DFT results

Calculations on C14 PrMn2 [P6_3/mmc] with r2SCAN yield an electronic DOS at the Fermi energy of 0.63 per eV per atom.
Calculations on BaMg2Ag2 [I4/mmm] with r2SCAN yield an electronic DOS at the Fermi energy of 0.50 per eV per atom.
With r2SCAN+rVV10, we obtain for BaZrAs2 [R3m] an electronic DOS at the Fermi energy of 0.17 per eV per atom.
Calculations on ZrNiRhIr [Pmmm] with r2SCAN yield an electronic DOS at the Fermi energy of 0.80 per eV per atom.
With r2SCAN, we obtain for Y6RhIn2 [P-62m] an electronic DOS at the Fermi energy of 0.85 per eV per atom.
Calculations on Mg6Pd5Sb [Immm] with r2SCAN yield an electronic DOS at the Fermi energy of 0.29 per eV per atom.
With r2SCAN, we obtain for Zr2Cu2Zn15 [R-3m] an electronic DOS at the Fermi energy of 0.26 per eV per atom.
Calculations on Rh9PdPt2 [P4/mmm] with r2SCAN yield an electronic DOS at the Fermi energy of 1.46 per eV per atom.